DFT results

1. FeBC (P63mc), (10-10) surface, 7.1 Å film: LDA (remark: doubtful: it includes the strain energy of another functional's geometry) surface energy γ 2.54 J/m2
2. B1 thorium monocarbide(100) surface: r2SCAN+rVV10 surface energy γ 1.10 J/m2